Compound & Symmetry & Method & Result \\
\hline
CoNi2Pt6 & Fmmm & DFT (r2SCAN) & closest Ni–Pt contact distance 2.60 Å; closest Co–Pt contact distance 2.61 Å \\
InNb(PO4)2(SO4) & Cc & DFT (r2SCAN) & closest S–O contact distance 1.45 Å; closest P–O contact distance 1.49 Å; closest Nb–O contact distance 1.90 Å; closest In–O contact distance 2.08 Å \\
triclinic CsLi$_{2}$YI$_{6}$ & P1 & r2SCAN+rVV10 & closest Li–I contact distance 2.72 Å; closest Y–I contact distance 2.97 Å; closest Cs–I contact distance 3.79 Å \\
trigonal Pt$_{3}$Cu$_{2}$Au & P-3m1 & DFT (r2SCAN) & closest Pt–Cu contact distance 2.62 Å; shortest Au–Au bond length 2.76 Å \\
rhombohedral LaY$_{2}$Co$_{9}$ & R-3m & DFT (r2SCAN) & shortest Co–Co bond length 2.35 Å; closest Y–Co contact distance 2.94 Å; closest La–Co contact distance 2.98 Å \\
La2Pd5Ge2 & P4/mmm & DFT (r2SCAN) & closest Pd–Ge contact distance 2.50 Å; closest La–Pd contact distance 2.98 Å; shortest Pd–Pd bond length 2.98 Å \\
monoclinic TlCdO(PO$_{4}$) & C2/c & DFT (r2SCAN) & closest P–O contact distance 1.54 Å; closest Tl–O contact distance 2.04 Å; closest Cd–O contact distance 2.11 Å \\
rhombohedral Ta$_{2}$Nb$_{5}$Ni$_{6}$ & R-3m & DFT (r2SCAN) & shortest Ni–Ni bond length 2.41 Å; closest Nb–Ni contact distance 2.55 Å; shortest Nb–Nb bond length 2.58 Å; closest Ta–Ni contact distance 2.70 Å \\
monoclinic C$_{8}$H$_{8}$CuN$_{14}$O$_{4}$ & P2$_{1}$/c & r2SCAN+rVV10 & closest O–H contact distance 1.02 Å; closest N–H contact distance 1.05 Å; closest C–H contact distance 1.08 Å; closest C–O contact distance 1.22 Å; shortest N–N bond length 1.31 Å; closest C–N contact distance 1.32 Å \\
orthorhombic W$_{3}$Rh$_{5}$ & Amm2 & DFT (r2SCAN) & closest W–Rh contact distance 2.69 Å \\
Ta4AlSiC2 & P-6m2 & DFT (r2SCAN) & closest Ta–C contact distance 2.18 Å; closest Ta–Si contact distance 2.64 Å; closest Ta–Al contact distance 2.84 Å \\
hexagonal Hf$_{4}$GaC$_{2}$Sb & P-6m2 & DFT (r2SCAN) & closest Hf–C contact distance 2.28 Å; closest Hf–Ga contact distance 2.93 Å; closest Hf–Sb contact distance 2.99 Å \\
tetragonal La$_{4}$Bi$_{2}$Sb & I-42d & r2SCAN+rVV10 & closest La–Sb contact distance 3.22 Å; closest La–Bi contact distance 3.28 Å \\
tetragonal ordered Ta$_{2}$W$_{0.5}$Mo$_{0.5}$ & P4/mmm & DFT (r2SCAN) & closest Ta–Mo contact distance 2.77 Å; closest Ta–W contact distance 2.78 Å \\
monoclinic La$_{6}$PdIn$_{3}$ & P2$_{1}$/m & DFT (r2SCAN) & closest La–Pd contact distance 3.01 Å; shortest La–La bond length 3.19 Å; closest La–In contact distance 3.28 Å \\
orthorhombic LiGa$_{2}$SnBr$_{5}$ & Cmc2$_{1}$ & r2SCAN+rVV10 & closest Li–Br contact distance 2.49 Å; closest Sn–Br contact distance 2.75 Å; closest Ga–Br contact distance 2.87 Å \\